DFT results

- GaTi₂Ge₃(110) (space group No. 38): DFT (r2SCAN) surface energy σ 1.35 J m⁻²
- In₂Sr₆N(331) (space group No. 225): DFT (r2SCAN) surface energy σ 0.62 J m⁻²
- Bi₃AsSe₃(101̄) (space group No. 11), terminated by a half layer of Bi, with Se, a half layer of As, a half layer of Bi and Bi beneath: r2SCAN+rVV10 surface energy σ 0.39 J m⁻²
- Sc₆GeSe₅(131) (space group No. 12): DFT-PBEsol surface energy σ 0.61 J m⁻²
- Ba2CoWO6 (space group Fm-3m), (111) surface, ending in half a plane of Co over BaO3: r2SCAN+U surface energy σ 1.04 J m⁻²
- Pt₄ThSi(101̄1) (space group No. 191): DFT-PBEsol surface energy σ 1.48 J m⁻²
- Ca2GeS4 (space group Fddd), (001) surface, 3.8 Å film: hybrid DFT (HSE06) surface energy σ 0.41 J m⁻²
- α-MoO₃(010): r2SCAN+rVV10 surface energy σ 0.21 J m⁻²
- V8Cr2Ir (space group C2/m), (010) surface, ending in V8Cr2Ir over V8Cr2Ir: DFT (r2SCAN) surface energy σ 3.00 J m⁻²
- monoclinic AgSbS₂(312̄) (space group No. 15): r2SCAN+rVV10 surface energy σ 0.45 J m⁻²
- Sc2Fe2RuAl (space group Cmcm), (111) surface: DFT (r2SCAN) surface energy σ 1.99 J m⁻²
- AlMgCaLiS₄(110) (space group No. 7): DFT-PBEsol surface energy σ 0.56 J m⁻²
- Sn₂Ni₂Gd(101) (space group No. 129): DFT (r2SCAN) surface energy σ 1.24 J m⁻²
- Fe₆TaTi(101̄1) (space group No. 166): DFT (r2SCAN) surface energy σ 2.50 J m⁻²
- Rh₂Ir₇(112̄0) (space group No. 162), 9.4 Å thick film: TM (remark: doubtful: it includes the strain energy of another functional's geometry) surface energy σ 3.39 J m⁻²
- Hf₃O(112̄3) (space group No. 167): r2SCAN+rVV10 surface energy σ 2.24 J m⁻²